Simulation summary

MgSn2Sr (space group P4/mmm) by r2SCAN => mean atoms-in-molecules (AIM) basin volume for Sr 19.1 Å3, mean atoms-in-molecules (AIM) basin volume for Mg 11.3 Å3, mean atoms-in-molecules (AIM) basin volume for Sn 39.9 Å3
RhTi2W2 (space group I4/mmm) by r2SCAN => elastic stiffness C11 390 GPa, elastic stiffness C12 155 GPa, elastic stiffness C13 144 GPa, elastic stiffness C33 374 GPa, elastic stiffness C44 94.9 GPa, elastic stiffness C66 102 GPa
TlPdAuCl6 (space group Cm) by HSE06 => calculated smallest direct band-gap energy Eg,dir 1.37 eV, calculated SOC-corrected band gap 1.40 eV, calculated SOC-corrected minimum direct gap 1.43 eV
Co6NiPd (space group Pmm2) by PBEsol => DOS within ~0.2 eV of EF 0.968 states/eV per atom, spin polarisation of the electronic states near the Fermi level -69.06 %, maximum local spin moment 1.678 Bohr magnetons
FeMnSnTa (space group F-43m), at 300 K by r2SCAN => phonon frequency below which 50% of the heat is carried for a grain size of 100 nm 83 cm-1, phonon frequency below which 90% of the heat is carried for a grain size of 100 nm 137 cm-1
Pd3Sn2Y (space group P6_3/mmc) by r2SCAN => 400–700 nm absorption cross section per volume of a sphere in water in the small-particle limit 23 μm²/μm³, 700–1350 nm absorption cross section per volume of a sphere in water in the small-particle limit 6.5 μm²/μm³
Au2CaY (space group P4/mmm) by r2SCAN => spectral reflectance R(λ) at 450 nm 31 %, spectral reflectance R(λ) at 550 nm 43 %, spectral reflectance R(λ) at 633 nm 65 %, spectral reflectance R(λ) at 650 nm 67 %
CaGa2Te4 (space group I-4) by r2SCAN => compression modulus 20 GPa
Tl2NdPmSe4 (space group P2/m) by r2SCAN+rVV10 => electron effective mass along [010] 0.56 m0, electron m* (∥ a) 0.56 m0, effective mass of electrons along the ab-plane normal 4.5 m0
BrCoTe (space group C2/m), two-dimensional crystal, 5 layers by r2SCAN+rVV10 => surface electron affinity χ 4.52 eV
NNi2RuZn (space group P4/mmm) by r2SCAN => compression modulus 232 GPa
CeNa2S3 (space group C2/m) by r2SCAN => specific heat at constant volume at 298 K 0.498 J/(g K)